Simulation summary

AgTiVO₅ [C2/c], hole carriers; r2SCAN + SOC (remark: The undoped crystal's own electrons and holes change the coefficient by 10 μV/K or more up to 10¹⁸ per cm³ at 900 K, and the second set's often at heavier doping and lower temperature too. Those values hang on the gap, and on giving electrons and holes the same relaxation time. r2SCAN usually makes a gap too narrow. HSE06 gives these bands a gap of 2.74 eV; The holes are so heavy that they may hop rather than move in bands, which the calculation assumes); 600 K Seebeck coefficient when doped to 1e+18 carriers per cubic centimeter: 804 μV/K; 600 K Seebeck coefficient when doped to 1e+19 carriers per cubic centimeter: 606 μV/K; 600 K Seebeck coefficient when doped to 1e+20 carriers per cubic centimeter: 407 μV/K; 600 K Seebeck coefficient when doped to 1e+21 carriers per cubic centimeter: 204 μV/K